Simulation summary

Calculations on Na₂CeCu₂S₄ (C2/m) with r2SCAN shifted to the HSE06 gap yield a calculated offset of the absorption onset above the band gap of 0.15 eV, a direct optical absorption onset E_onset at 10 μm⁻¹ of 2.06 eV, a direct absorption coefficient at 589 nm of 13 per μm and a η_max of an ideal 0.5 μm thick solar cell (direct transitions only) of 25.7 %.
Calculations on Cd2RuF8 (C2/m) with r2SCAN shifted to the HSE06 gap yield a calculated offset of the absorption onset above the band gap of 0.01 eV, a direct optical absorption onset E_onset at 10 μm⁻¹ of 5.79 eV, a direct absorption coefficient at 589 nm of 0.00 per μm and a η_max of an ideal 0.5 μm thick solar cell (direct transitions only) of 1.6 %.
Calculations on BiZnO3 (R3) with r2SCAN shifted to the HSE06 gap yield a calculated offset of the absorption onset above the band gap of 0.78 eV, a direct optical absorption onset E_onset at 10 μm⁻¹ of 2.25 eV, a direct absorption coefficient at 589 nm of 0.00 per μm and a η_max of an ideal 0.5 μm thick solar cell (direct transitions only) of 10.3 %.
Calculations on CuInSeS (I2₁2₁2₁) with r2SCAN shifted to the HSE06 gap yield a calculated offset of the absorption onset above the band gap of 0.03 eV, a direct optical absorption onset E_onset at 10 μm⁻¹ of 2.20 eV, a direct absorption coefficient at 589 nm of 9.2 per μm and a η_max of an ideal 0.5 μm thick solar cell (direct transitions only) of 30.3 %.
With r2SCAN+rVV10 shifted to the HSE06 gap, we obtain for Rb2Bi2S3F2 (C2/m) a calculated offset of the absorption onset above the band gap of 0.03 eV, a direct optical absorption onset E_onset at 10 μm⁻¹ of 2.90 eV, a direct absorption coefficient at 589 nm of 0.00 per μm and a η_max of an ideal 0.5 μm thick solar cell (direct transitions only) of 18.7 %.
Calculations on V4O3F9 (C2) with r2SCAN+U shifted to the HSE06 gap yield a calculated offset of the absorption onset above the band gap of 0.03 eV, a direct optical absorption onset E_onset at 10 μm⁻¹ of 2.04 eV and a η_max of an ideal 0.5 μm thick solar cell (direct transitions only) of 14.7 %.
With r2SCAN+rVV10 shifted to the HSE06 gap, we obtain for CsCuSeBr₆ (C2) a calculated offset of the absorption onset above the band gap of 0.03 eV, a direct optical absorption onset E_onset at 10 μm⁻¹ of 1.92 eV, a direct absorption coefficient at 589 nm of 2.7 per μm and a η_max of an ideal 0.5 μm thick solar cell (direct transitions only) of 24.5 %.
Calculations on Sr₃CaBi₂ (Ibam) with r2SCAN+rVV10 shifted to the HSE06 gap yield a calculated offset of the absorption onset above the band gap of 0.61 eV, a direct optical absorption onset E_onset at 10 μm⁻¹ of 0.90 eV, a direct absorption coefficient at 589 nm of 23 per μm and a η_max of an ideal 0.5 μm thick solar cell (direct transitions only) of 1.9 %.
With r2SCAN shifted to the HSE06 gap with spin–orbit coupling, we obtain for Rb₂PtPo₂ (Immm) a calculated offset of the absorption onset above the band gap of 1.03 eV, a direct optical absorption onset E_onset at 10 μm⁻¹ of 1.87 eV and a η_max of an ideal 0.5 μm thick solar cell (direct transitions only) of 5.2 %.
With r2SCAN+U shifted to the HSE06 gap, we obtain for Mn₆O₅F₇ (P1) a calculated offset of the absorption onset above the band gap of 0.20 eV, a direct optical absorption onset E_onset at 10 μm⁻¹ of 2.02 eV, a direct absorption coefficient at 589 nm of 20 per μm and a η_max of an ideal 0.5 μm thick solar cell (direct transitions only) of 20.1 %.
With r2SCAN+rVV10 shifted to the HSE06 gap, we obtain for TlLa₂AgS₄ (Cmcm) a calculated offset of the absorption onset above the band gap of 1.14 eV, a direct optical absorption onset E_onset at 10 μm⁻¹ of 3.48 eV, a direct absorption coefficient at 589 nm of 0.00 per μm and a η_max of an ideal 0.5 μm thick solar cell (direct transitions only) of 6.2 %.
With r2SCAN+rVV10 shifted to the HSE06 gap, we obtain for Tl₃CeSc₂S₆ (C2/m) a calculated offset of the absorption onset above the band gap of 0.62 eV, a direct optical absorption onset E_onset at 10 μm⁻¹ of 4.19 eV, a direct absorption coefficient at 589 nm of 0.00 per μm and a η_max of an ideal 0.5 μm thick solar cell (direct transitions only) of 8.6 %.
Calculations on Ba₂CaBi₂ (Cmc2₁) with r2SCAN shifted to the HSE06 gap with spin–orbit coupling yield a calculated offset of the absorption onset above the band gap of 0.19 eV, a direct optical absorption onset E_onset at 10 μm⁻¹ of 1.81 eV, a direct absorption coefficient at 589 nm of 22 per μm and a η_max of an ideal 0.5 μm thick solar cell (direct transitions only) of 26.0 %.
Calculations on BaNdAgTe2Se (Cmcm) with r2SCAN+rVV10 shifted to the HSE06 gap (remark: 4f levels left out) yield a calculated offset of the absorption onset above the band gap of 0.49 eV, a direct optical absorption onset E_onset at 10 μm⁻¹ of 3.05 eV, a direct absorption coefficient at 589 nm of 2.7 per μm and a η_max of an ideal 0.5 μm thick solar cell (direct transitions only) of 16.4 %.
With r2SCAN shifted to the HSE06 gap with spin–orbit coupling, we obtain for Cs₂Li₄BiAs (Pmm2) a calculated offset of the absorption onset above the band gap of 0.60 eV, a direct optical absorption onset E_onset at 10 μm⁻¹ of 2.23 eV, a direct absorption coefficient at 589 nm of 8.2 per μm and a η_max of an ideal 0.5 μm thick solar cell (direct transitions only) of 18.8 %.
Calculations on RuBi4I2 (I4/m) with r2SCAN+rVV10 shifted to the HSE06 gap yield a calculated offset of the absorption onset above the band gap of 0.25 eV, a direct optical absorption onset E_onset at 10 μm⁻¹ of 1.62 eV, a direct absorption coefficient at 589 nm of 23 per μm and a η_max of an ideal 0.5 μm thick solar cell (direct transitions only) of 26.6 %.
Calculations on K₂PdRh₂O₆ (C2/m) with r2SCAN shifted to the HSE06 gap yield a calculated offset of the absorption onset above the band gap of 0.16 eV, a direct optical absorption onset E_onset at 10 μm⁻¹ of 2.47 eV, a direct absorption coefficient at 589 nm of 0.00 per μm and a η_max of an ideal 0.5 μm thick solar cell (direct transitions only) of 12.2 %.
Calculations on KPmTe4 (P4/nbm) with r2SCAN+rVV10 shifted to the HSE06 gap (remark: 4f levels left out) yield a calculated offset of the absorption onset above the band gap of 1.13 eV, a direct optical absorption onset E_onset at 10 μm⁻¹ of 2.04 eV, a direct absorption coefficient at 589 nm of 14 per μm and a η_max of an ideal 0.5 μm thick solar cell (direct transitions only) of 7.3 %.
With r2SCAN+rVV10 shifted to the HSE06 gap, we obtain for LiCaBi (Pnma) a calculated offset of the absorption onset above the band gap of 0.64 eV, a direct optical absorption onset E_onset at 10 μm⁻¹ of 2.16 eV, a direct absorption coefficient at 589 nm of 8.6 per μm and a η_max of an ideal 0.5 μm thick solar cell (direct transitions only) of 17.4 %.
With r2SCAN shifted to the HSE06 gap, we obtain for PbPdNpO₆ (P3̄1c) a calculated offset of the absorption onset above the band gap of 0.06 eV, a direct optical absorption onset E_onset at 10 μm⁻¹ of 2.64 eV, a direct absorption coefficient at 589 nm of 0.00 per μm and a η_max of an ideal 0.5 μm thick solar cell (direct transitions only) of 14.2 %.
With r2SCAN+U shifted to the HSE06 gap, we obtain for CoReO4 (Cmmm) a calculated offset of the absorption onset above the band gap of 0.29 eV, a direct optical absorption onset E_onset at 10 μm⁻¹ of 2.63 eV, a direct absorption coefficient at 589 nm of 0.00 per μm and a η_max of an ideal 0.5 μm thick solar cell (direct transitions only) of 14.3 %.
With r2SCAN shifted to the HSE06 gap, we obtain for BiMgSc₂O₆ (R3) a calculated offset of the absorption onset above the band gap of 0.07 eV, a direct optical absorption onset E_onset at 10 μm⁻¹ of 1.34 eV, a direct absorption coefficient at 589 nm of 0.00 per μm and a η_max of an ideal 0.5 μm thick solar cell (direct transitions only) of 10.7 %.
Calculations on hexagonal manganese telluride with r2SCAN shifted to the HSE06 gap yield a calculated offset of the absorption onset above the band gap of 0.85 eV, a direct optical absorption onset E_onset at 10 μm⁻¹ of 2.36 eV, a direct absorption coefficient at 589 nm of 0.00 per μm and a η_max of an ideal 0.5 μm thick solar cell (direct transitions only) of 10.0 %.
With r2SCAN+rVV10 shifted to the HSE06 gap, we obtain for Na2PmErTe4 (P2/m) (remark: 4f levels left out) a calculated offset of the absorption onset above the band gap of 0.97 eV, a direct optical absorption onset E_onset at 10 μm⁻¹ of 2.84 eV, a direct absorption coefficient at 589 nm of 0.19 per μm and a η_max of an ideal 0.5 μm thick solar cell (direct transitions only) of 9.6 %.
Calculations on W3Te4Se2 (P3m1) with r2SCAN shifted to the HSE06 gap with spin–orbit coupling yield a calculated offset of the absorption onset above the band gap of 0.74 eV, a direct optical absorption onset E_onset at 10 μm⁻¹ of 1.64 eV, a direct absorption coefficient at 589 nm of 22 per μm and a η_max of an ideal 0.5 μm thick solar cell (direct transitions only) of 7.6 %.
With r2SCAN shifted to the HSE06 gap, we obtain for CuRhSnSe₄ (Imma) a calculated offset of the absorption onset above the band gap of 0.32 eV, a direct optical absorption onset E_onset at 10 μm⁻¹ of 1.62 eV, a direct absorption coefficient at 589 nm of 30 per μm and a η_max of an ideal 0.5 μm thick solar cell (direct transitions only) of 19.7 %.
With r2SCAN+rVV10 shifted to the HSE06 gap, we obtain for WMo3Se4S4 (P-6m2) a calculated offset of the absorption onset above the band gap of 0.90 eV, a direct optical absorption onset E_onset at 10 μm⁻¹ of 2.07 eV, a direct absorption coefficient at 589 nm of 11 per μm and a η_max of an ideal 0.5 μm thick solar cell (direct transitions only) of 11.9 %.
Calculations on Ba3UHf2O9 (P-3m1) with r2SCAN+U shifted to the HSE06 gap yield a calculated offset of the absorption onset above the band gap of 0.06 eV, a direct optical absorption onset E_onset at 10 μm⁻¹ of 5.88 eV, a direct absorption coefficient at 589 nm of 0.00 per μm and a η_max of an ideal 0.5 μm thick solar cell (direct transitions only) of 15.3 %.
Calculations on BaAg2SnSe4 (Ama2) with r2SCAN+rVV10 shifted to the HSE06 gap yield a calculated offset of the absorption onset above the band gap of 0.37 eV, a direct optical absorption onset E_onset at 10 μm⁻¹ of 2.47 eV, a direct absorption coefficient at 589 nm of 3.7 per μm and a η_max of an ideal 0.5 μm thick solar cell (direct transitions only) of 19.5 %.
Calculations on SrHgGeSe₄ (Ama2) with r2SCAN+rVV10 shifted to the HSE06 gap yield a calculated offset of the absorption onset above the band gap of 0.60 eV, a direct optical absorption onset E_onset at 10 μm⁻¹ of 2.93 eV, a direct absorption coefficient at 589 nm of 0.00 per μm and a η_max of an ideal 0.5 μm thick solar cell (direct transitions only) of 10.2 %.
With r2SCAN+rVV10 shifted to the HSE06 gap, we obtain for RbPd₂Se₃ (P3̄m1) a calculated offset of the absorption onset above the band gap of 0.05 eV, a direct optical absorption onset E_onset at 10 μm⁻¹ of 1.58 eV, a direct absorption coefficient at 589 nm of 14 per μm and a η_max of an ideal 0.5 μm thick solar cell (direct transitions only) of 32.0 %.
With r2SCAN+rVV10 shifted to the HSE06 gap, we obtain for RbNiPaSe₃ (Cmcm) a calculated offset of the absorption onset above the band gap of 0.08 eV, a direct optical absorption onset E_onset at 10 μm⁻¹ of 1.84 eV, a direct absorption coefficient at 589 nm of 29 per μm and a η_max of an ideal 0.5 μm thick solar cell (direct transitions only) of 30.6 %.